| compound | space group | system | method | mean phonon thermal conductivity κ_ph at 300 K from the Peierls-Boltzmann equation with a learned interatomic potential [W/m·K] | largest principal value of the lattice thermal conductivity tensor at 300 K (machine learning interatomic potential, phonon BTE) [W/m·K] | LTC in the most thermally resistive direction at 300 K from the phonon Boltzmann equation with MLIP force constants [W/m·K] | highest-to-lowest directional ratio of lattice thermal conductivity κ_l at 300 K obtained by solving the BTE with a machine learning potential (MLP) | mean lattice contribution to the thermal conductivity at 300 K with all elements monoisotopic (Boltzmann equation, machine-learnt potential) [W/m·K] | mean frequency-normalised phonon linewidth at 300 K from MLIP-based Boltzmann transport [%] |
|---|---|---|---|---|---|---|---|---|---|
| ZrSn2O6 | P4_2/mnm, tetragonal | temperature: 300 | Boltzmann equation in PET-MAD, on a structure that the potential relaxed and DFT didn't | 25.76 | 28.14 | 24.57 | 1.15 | 26.70 | 1.10 |
| BaMgTe2O6 | Pnma, orthorhombic | temperature: 300 | Boltzmann equation in PET-MAD, on a structure that the potential relaxed and DFT didn't | 1.75 | 2.36 | 1.38 | 1.71 | 1.75 | 3.40 |